compound & space group & theory & remark & result \\
\hline
TlMoF4 & P21/c & r²SCAN & - & total spin moment 0.00 μB per formula unit \\
SnSi$_3$ & #221 & r²SCAN & - & magnetic moment 0.00 μB/formula unit \\
VSi2 & Fm-3m & GGA-PBEsol & another spin order may be lower & total magnetic moment 1.30 μB/formula unit \\
RuMn & #221 & DFT-LDA & - & total spin moment 3.02 μB per formula unit \\
MoGeSi & #107 & r²SCAN & - & total magnetic moment per formula unit 0.00 μB \\
AsS$_3$ & #5 & r2SCAN+D4 & - & net magnetic moment 0.00 μB/formula unit \\
MgTi$_2$MnRh$_2$Al$_2$ & #115 & r²SCAN & - & total magnetic moment per formula unit 0.00 μB \\
NaV$_2$Cr$_3$O$_8$ & #8 & PBE+U & another spin order may be lower & magnetic moment 3.00 μB/formula unit \\
Ta2W3Co4 & P-3m1 & DFT-LDA & doubtful & magnetic moment 0.26 μB/formula unit \\
MnCoPdAu$_6$ & #8 & HSE & doubtful: the cells may be in different spin or electronic states, so their differences needn't come from the stated change; another spin order may be lower & magnetic moment 6.71 μB/formula unit \\
Magnéli phase V$_5$O$_9$ & #2 & r2SCAN+rVV10 & - & magnetic moment 7.0 μB/formula unit \\
double perovskite barium indium niobate & - & r²SCAN & - & total spin moment 0.00 μB per formula unit \\
UReB4 & R-3m & r²SCAN & - & total magnetic moment 0.00 μB per formula unit \\
FeSb & P63/mmc & GGA-PBEsol & not the ground state & magnetic moment per formula unit 1.11 μB \\
NaGaTe2 & I-42d & r2SCAN+rVV10 & - & magnetic moment 0.00 μB/formula unit \\
trivanadium tetrasulfide & #12 & r²SCAN & - & net magnetic moment 0.00 μB per formula unit \\
Y$_{16}$Mo$_{15}$O$_{44}$(AsO$_4$) & #2 & r2SCAN+U & - & total magnetic moment per formula unit 3.00 μB \\
SrSi2B2O8 & Pnma & r²SCAN & - & net magnetic moment 0.00 μB/formula unit \\
WCo3 & Pm-3m & GGA-PBEsol & - & total magnetic moment 0.57 μB per formula unit \\
Ag$_3$PbZn$_2$O$_6$ & #12 & r²SCAN & - & magnetic moment 0.00 μB/formula unit \\
CaTiO3 & R-3 & HSE & - & total magnetic moment per formula unit 0.00 μB \\
Tl$_2$Ba$_{21}$F$_{48}$ & #65 & r²SCAN & - & net moment per formula unit 0.00 μB \\
lutetium sesquisulfide & #70 & r²SCAN & - & net magnetic moment 0.00 μB per formula unit \\
CaFeB$_2$ & #62 & r²SCAN & - & total spin moment per formula unit 0.00 μB \\
Mn$_2$CrGa & #225 & GGA-PBEsol & - & magnetic moment per formula unit 1.02 μB \\
Fe$_4$Cu$_2$Al$_3$Ga$_3$ & #139 & BEEF-vdW & - & net magnetic moment 0.00 μB per formula unit \\
hexagonal Ni$_3$In & - & N12 & - & net magnetic moment 0.31 μB/formula unit \\
Ta5S2 & I4/mmm & rev-vdW-DF2 & - & magnetic moment 0.00 μB/formula unit \\
Fe$_2$ZnSn$_4$ & #166 & LAK & not the ground state & total magnetic moment per formula unit 4.48 μB \\
AgHgSiF$_7$ & #24 & r²SCAN & - & total spin moment 0.00 μB/formula unit \\
AcPO$_4$ & #63 & r²SCAN & - & magnetic moment 0.00 μB/formula unit \\
Ca3Ga3N5 & P-1 & r2SCAN+rVV10 & - & net magnetic moment 0.00 μB per formula unit \\